Calculated properties

crystal  symmetry  method  cell volume (Z = 2) [Å³]  volume per atom [Å³]
ZrPdSi2  No. 31  PET-MAD-S 1.6 (machine-learned potential)  125.0  15.62